## orthorhombic La3SbO7 in No. 63, holes in the valence band
r2SCAN with spin–orbit coupling results
highest power factor over relaxation time (300 K): 8.2 ×10¹⁰ W/(m K² s)
highest power factor over relaxation time (600 K): 13 ×10¹⁰ W/(m K² s)
highest power factor over relaxation time (900 K): 14 ×10¹⁰ W/(m K² s)

## triclinic BaNpO4(OH)·H2O in No. 2, electrons in the conduction band
r2SCAN with spin–orbit coupling results
remark: The undoped crystal's own electrons and holes change the coefficient by 10 μV/K or more up to 10¹⁹ per cm³ at 900 K, and the second set's often at heavier doping and lower temperature too. Those values, of which some even have their sign reversed, hang on the gap, and on giving electrons and holes the same relaxation time. r2SCAN usually makes a gap too narrow. HSE06 gives these bands a gap of 3.18 eV; The electrons are so heavy that they may hop rather than move in bands, which the calculation assumes
highest power factor over relaxation time (300 K): 0.10 ×10¹⁰ W/(m K² s)
highest power factor over relaxation time (600 K): 0.079 ×10¹⁰ W/(m K² s)
highest power factor over relaxation time (900 K): 0.064 ×10¹⁰ W/(m K² s)

## tetragonal Cd4BeTe5 in No. 82, electrons in the conduction band
HSE06 with spin–orbit coupling results
highest power factor over relaxation time (with a coefficient of at least 100 microvolt per K, 900 K): 6.7 ×10¹⁰ W/(m K² s)

## tetragonal TiFe4Si3 in No. 123, holes in the valence band
HSE06 with spin–orbit coupling results
highest power factor over relaxation time (300 K): 14 ×10¹⁰ W/(m K² s)
highest power factor over relaxation time (600 K): 35 ×10¹⁰ W/(m K² s)

## 2H-PbI2, electrons in the conduction band
r2SCAN with spin–orbit coupling results
highest power factor over relaxation time (300 K): 4.2 ×10¹⁰ W/(m K² s)
highest power factor over relaxation time (600 K): 12 ×10¹⁰ W/(m K² s)
highest power factor over relaxation time (900 K): 19 ×10¹⁰ W/(m K² s)

## trigonal YAlWO6 in No. 163, electrons in the conduction band
HSE06 with spin–orbit coupling results
highest power factor over relaxation time (300 K): 6.8 ×10¹⁰ W/(m K² s)
highest power factor over relaxation time (600 K): 15 ×10¹⁰ W/(m K² s)
highest power factor over relaxation time (900 K): 19 ×10¹⁰ W/(m K² s)

## SnI2 in C2/m, holes
HSE06 with spin–orbit coupling results
highest power factor over relaxation time (with a coefficient of at least 100 microvolt per K, 300 K): 7.1 ×10¹⁰ W/(m K² s)

## monoclinic Sc3IrC4 in No. 12, electrons in the conduction band
r2SCAN with spin–orbit coupling results
remark: The undoped crystal's own electrons and holes change the coefficient by 10 μV/K or more up to 10²¹ per cm³ at 300 K, up to 10²¹ at 600 K and up to 10²¹ at 900 K, and the second set's often at heavier doping and lower temperature too. Those values, of which some even have their sign reversed, hang on the overlap, and on giving electrons and holes the same relaxation time. r2SCAN can close a real gap
highest power factor over relaxation time (300 K): 2.6 ×10¹⁰ W/(m K² s)
highest power factor over relaxation time (600 K): 1.9 ×10¹⁰ W/(m K² s)
highest power factor over relaxation time (900 K): 0.38 ×10¹⁰ W/(m K² s)

## tetragonal Hf2TiNi4Sb4 in No. 121, electrons in the conduction band
r2SCAN with spin–orbit coupling results
remark: The undoped crystal's own electrons and holes change the coefficient by 10 μV/K or more up to 10¹⁸ per cm³ at 600 K and up to 10¹⁹ at 900 K, and the second set's often at heavier doping and lower temperature too. Those values hang on the gap, and on giving electrons and holes the same relaxation time. HSE06 gives these bands a gap of 0.73 eV
highest power factor over relaxation time (with a coefficient of at least 100 microvolt per K, 300 K): 16 ×10¹⁰ W/(m K² s)

## monoclinic Na2Sb2(C2O4)F6 in No. 15, electrons in the conduction band
r2SCAN with spin–orbit coupling results
remark: The electrons are so heavy that they may hop rather than move in bands, which the calculation assumes
highest power factor over relaxation time (300 K): 4.2 ×10¹⁰ W/(m K² s)
highest power factor over relaxation time (600 K): 4.5 ×10¹⁰ W/(m K² s)
highest power factor over relaxation time (900 K): 4.0 ×10¹⁰ W/(m K² s)

## hexagonal SrCuSb in No. 194, electrons in the conduction band
r2SCAN with spin–orbit coupling results
remark: The undoped crystal's own electrons and holes change the coefficient by 10 μV/K or more up to 10²⁰ per cm³ at 300 K, up to 10²⁰ at 600 K and up to 10²¹ at 900 K, and the second set's often at heavier doping and lower temperature too. Those values, of which some even have their sign reversed, hang on the overlap, and on giving electrons and holes the same relaxation time. r2SCAN can close a real gap. HSE06 gives these bands a gap of 0.23 eV
highest power factor over relaxation time (with a coefficient of at least 100 microvolt per K, 300 K): 25 ×10¹⁰ W/(m K² s)

## rhombohedral Zn2SeS in No. 160, holes in the valence band
r2SCAN with spin–orbit coupling results
highest power factor over relaxation time (with a coefficient of at least 100 microvolt per K, 300 K): 5.3 ×10¹⁰ W/(m K² s)
highest power factor over relaxation time (with a coefficient of at least 100 microvolt per K, 600 K): 22 ×10¹⁰ W/(m K² s)

## tetragonal Zr2Ni2AlSb in No. 122, electrons in the conduction band
HSE06 with spin–orbit coupling results
highest power factor over relaxation time (300 K): 13 ×10¹⁰ W/(m K² s)
highest power factor over relaxation time (600 K): 34 ×10¹⁰ W/(m K² s)
highest power factor over relaxation time (900 K): 56 ×10¹⁰ W/(m K² s)

## β-CaB4O7, electrons in the conduction band
HSE06 with spin–orbit coupling results
highest power factor over relaxation time (600 K): 13 ×10¹⁰ W/(m K² s)
highest power factor over relaxation time (900 K): 19 ×10¹⁰ W/(m K² s)

## PrBi in Fm-3m, holes
r2SCAN with spin–orbit coupling results
remark: The undoped crystal's own electrons and holes change the coefficient by 10 μV/K or more up to 10²⁰ per cm³ at 300 K, up to 10²¹ at 600 K and up to 10²¹ at 900 K, and the second set's often at heavier doping and lower temperature too. Those values, of which some even have their sign reversed, hang on the overlap, and on giving electrons and holes the same relaxation time. r2SCAN can close a real gap. In the DFT code and without spin-orbit coupling, HSE06 gives these bands no gap
highest power factor over relaxation time (300 K): 1.8 ×10¹⁰ W/(m K² s)
highest power factor over relaxation time (600 K): 4.0 ×10¹⁰ W/(m K² s)
highest power factor over relaxation time (900 K): 5.7 ×10¹⁰ W/(m K² s)

## hexagonal SrGaAsO in No. 186, electrons in the conduction band
r2SCAN with spin–orbit coupling results
highest power factor over relaxation time (300 K): 12 ×10¹⁰ W/(m K² s)
highest power factor over relaxation time (600 K): 43 ×10¹⁰ W/(m K² s)
highest power factor over relaxation time (900 K): 83 ×10¹⁰ W/(m K² s)

## chalcopyrite BeGeAs2, electrons in the conduction band
HSE06 with spin–orbit coupling results
highest power factor over relaxation time (with a coefficient of at least 100 microvolt per K, 300 K): 4.9 ×10¹⁰ W/(m K² s)
highest power factor over relaxation time (with a coefficient of at least 100 microvolt per K, 600 K): 27 ×10¹⁰ W/(m K² s)

## stannite Cu2CdSnS4 in I-42m, electrons
r2SCAN with spin–orbit coupling results
remark: The undoped crystal's own electrons and holes change the coefficient by 10 μV/K or more up to 10¹⁸ per cm³ at 600 K and up to 10¹⁹ at 900 K, and the second set's often at heavier doping and lower temperature too. Those values hang on the gap, and on giving electrons and holes the same relaxation time. r2SCAN usually makes a gap too narrow. HSE06 gives these bands a gap of 1.07 eV
highest power factor over relaxation time (with a coefficient of at least 100 microvolt per K, 600 K): 3.1 ×10¹⁰ W/(m K² s)
highest power factor over relaxation time (with a coefficient of at least 100 microvolt per K, 900 K): 6.4 ×10¹⁰ W/(m K² s)

## monoclinic InNb3O9 in No. 4, holes in the valence band
r2SCAN with spin–orbit coupling results
remark: The holes are so heavy that they may hop rather than move in bands, which the calculation assumes
highest power factor over relaxation time (300 K): 14 ×10¹⁰ W/(m K² s)
highest power factor over relaxation time (600 K): 19 ×10¹⁰ W/(m K² s)
highest power factor over relaxation time (900 K): 19 ×10¹⁰ W/(m K² s)

## Cd2ZnTe2Se in Cmc21, holes
r2SCAN with spin–orbit coupling results
highest power factor over relaxation time (300 K): 4.8 ×10¹⁰ W/(m K² s)
highest power factor over relaxation time (600 K): 14 ×10¹⁰ W/(m K² s)
highest power factor over relaxation time (900 K): 24 ×10¹⁰ W/(m K² s)

## hexagonal SmCuPb in No. 186, holes in the valence band
DFT-HSE06 results
highest power factor over relaxation time (300 K): 0.32 ×10¹⁰ W/(m K² s)
highest power factor over relaxation time (600 K): 0.51 ×10¹⁰ W/(m K² s)
highest power factor over relaxation time (900 K): 1.8 ×10¹⁰ W/(m K² s)

## orthorhombic HfPtSi in No. 62, holes in the valence band
r2SCAN with spin–orbit coupling results
remark: The undoped crystal's own electrons and holes change the coefficient by 10 μV/K or more up to 10²⁰ per cm³ at 300 K, up to 10²¹ at 600 K and up to 10²¹ at 900 K, and the second set's often at heavier doping and lower temperature too. Those values, of which some even have their sign reversed, hang on the overlap, and on giving electrons and holes the same relaxation time. HSE06 gives these bands no gap
highest power factor over relaxation time (300 K): 13 ×10¹⁰ W/(m K² s)
highest power factor over relaxation time (600 K): 16 ×10¹⁰ W/(m K² s)
highest power factor over relaxation time (900 K): 12 ×10¹⁰ W/(m K² s)

## Sr3AgSbO6 in R-3c, holes
HSE06 with spin–orbit coupling results
highest power factor over relaxation time (300 K): 15 ×10¹⁰ W/(m K² s)
highest power factor over relaxation time (600 K): 18 ×10¹⁰ W/(m K² s)
highest power factor over relaxation time (900 K): 17 ×10¹⁰ W/(m K² s)

## cubic HoRh3C in No. 221, electrons in the conduction band
r2SCAN with spin–orbit coupling results
remark: The undoped crystal's own electrons and holes change the coefficient by 10 μV/K or more up to 10²¹ per cm³ at 300 K, up to 10²¹ at 600 K and up to 10²¹ at 900 K, and the second set's often at heavier doping and lower temperature too. Those values hang on the overlap, and on giving electrons and holes the same relaxation time. r2SCAN can close a real gap. In the DFT code and without spin-orbit coupling, HSE06 gives these bands no gap
highest power factor over relaxation time (300 K): 1.3 ×10¹⁰ W/(m K² s)
highest power factor over relaxation time (600 K): 4.8 ×10¹⁰ W/(m K² s)
highest power factor over relaxation time (900 K): 7.7 ×10¹⁰ W/(m K² s)